Simulation summary

Al<sub>2</sub>Cl<sub>8</sub>CuK (space group R-3) was studied in r²SCAN+rVV10, where its calculated band gap equals 2.93 eV.